DFT results

With PBE, we obtain for Nb4AlN5 (#12) a volume of the unit cell (20 atoms) of 207.9 Å³.
Calculations on β-molybdic anhydride (#14) with r2SCAN+U yield a unit-cell volume (Z = 4) of 210.6 Å³.
With PBE, we obtain for TaMnSb (Pnma) a unit cell volume of 206.0 Å³ and a number of atoms in the cell of 12.
With r2SCAN, we obtain for LaPt5Al2 (#71) a volume of the conventional unit cell of 281.0 Å³ and a number of atoms in the cell of 16.
With r2SCAN, we obtain for MgZnSe2 (#8) a volume of the unit cell (16 atoms) of 391.7 Å³ and a volume per atom of 24.48 Å³.
With r2SCAN+SOC, we obtain for Cu2HgSnS4 (I-42m) a conventional cell volume of 340.2 Å³ and a number of formula units Z of 2.
Calculations on Tl3VO4 (I-42m) with r2SCAN yield a volume of the conventional unit cell (Z = 2) of 335.2 Å³.
With BEEF-vdW, we obtain for Ba2LuPO6 (#225) a volume of the conventional unit cell (40 atoms) of 520.0 Å³ and a volume per atom of 13.00 Å³.
With r2SCAN+rVV10, we obtain for BiNb6O10(AsO4)5 (#81) a unit cell volume of 522.1 Å³ and a number of atoms in the cell of 42.
With r2SCAN, we obtain for Li2HfSe3 (#12) a conventional cell volume of 492.5 Å³ and a number of atoms in the cell of 24.
Calculations on 2H-tungsten(IV) sulfide (#194) with LDA yield a cell volume V of 102.7 Å³ and a number of formula units Z of 2.
With PBEsol, we obtain for pyrite-type RuS2 (Pa-3) a volume of the unit cell (Z = 4) of 173.7 Å³ and a volume per atom of 14.48 Å³.